First-principles data

1. Hf₅N₄S₄ (P2/m): HSE06 hybrid DFT volume of the conventional unit cell 211.1 Å³, number of atoms in the cell 13, volume per atom 16.24 Å³
2. AgRhMg₃ (Cmcm): r2SCAN meta-GGA volume of the conventional unit cell (20 atoms) 344.2 Å³
3. LaAuO2 (P63/mmc): HSE06 hybrid DFT volume of the conventional unit cell (Z = 2) 154.6 Å³
4. GeSc₂Te₄ (Cmme): SevenNet-0 (machine-learned potential) volume of the conventional unit cell 831.4 Å³, number of formula units Z 4
5. RbBaHgBi (F-43m): DFT (PBEsol) volume of the conventional unit cell (16 atoms) 592.1 Å³
6. PbCaF₄ (P4/mmm): PBEsol0 volume of the conventional unit cell 90.03 Å³, number of formula units Z 1
7. VTi₂ZrGe₄ (Pmmm): DFT (PBE) volume of the conventional unit cell 133.7 Å³, number of atoms in the cell 8
8. SnVS₄ (P2/m): PBE+D3(BJ) (remark: not the ground state) volume of the conventional unit cell (6 atoms) 116.8 Å³